r²SCAN+rVV10 run on IrNi3Te8 (C2/m, monoclinic) finished: states at the Fermi level = 0.41 per eV per atom
r2SCAN run on GaNb14Rh (Cmmm, orthorhombic) finished: states at the Fermi level = 0.87 per eV per atom
r2SCAN run on Al3CoSi2Zr3 (P-62m, hexagonal) finished: states at the Fermi level = 0.44 per eV per atom
r2SCAN run on SrYNi10 (Pmmm) finished: states at the Fermi level = 0.76 per eV per atom
r2SCAN run on Cu6MnZn (C2/m, monoclinic) finished: states at the Fermi level = 0.28 per eV per atom
r2SCAN run on Mo2Pd3 (I4/mmm) finished: states at the Fermi level = 0.95 per eV per atom
r2SCAN run on P3SZr2 (P4mm, tetragonal) finished: states at the Fermi level = 0.18 per eV per atom
r2SCAN run on Pd2P (Pnma) finished: states at the Fermi level = 0.47 per eV per atom
r2SCAN run on CePt2Sn2 (P4/nmm) finished: states at the Fermi level = 0.58 per eV per atom
r2SCAN run on CuGa5Ni6 (Cmmm, orthorhombic) finished: states at the Fermi level = 0.46 per eV per atom
r2SCAN run on Pd8Se (P-62m, hexagonal) finished: states at the Fermi level = 1.11 per eV per atom
r2SCAN run on Ni7P4 (P-6m2) finished: states at the Fermi level = 0.66 per eV per atom
r2SCAN run on Al2Pd8Zn (C2/m, monoclinic) finished: states at the Fermi level = 0.34 per eV per atom
r2SCAN run on Co12Sc2Si7 (P-6, hexagonal) finished: states at the Fermi level = 0.57 per eV per atom
r2SCAN run on HfOs (Pm-3m) finished: states at the Fermi level = 0.13 per eV per atom
r2SCAN run on C2ScZr3 (P-3m1, trigonal) finished: states at the Fermi level = 0.51 per eV per atom
r2SCAN run on FeMnP2 (P21/m, monoclinic) finished: states at the Fermi level = 0.30 per eV per atom
r2SCAN run on La2Pd8As (Amm2) finished: states at the Fermi level = 0.41 per eV per atom
r²SCAN+rVV10 run on Ho6FeSb2 (P-62m) finished: states at the Fermi level = 0.79 per eV per atom
r2SCAN run on Al2AuFe (P4/mmm, tetragonal) finished: states at the Fermi level = 0.24 per eV per atom
r2SCAN run on Au6Ba2GeSb (C2/m, monoclinic) finished: states at the Fermi level = 0.35 per eV per atom
r2SCAN run on BaInPt (P213, cubic) finished: states at the Fermi level = 0.52 per eV per atom
r2SCAN run on Y3Rh7Pd2 (R-3m) finished: states at the Fermi level = 0.73 per eV per atom
r2SCAN run on LaYC3 (I213) finished: states at the Fermi level = 0.32 per eV per atom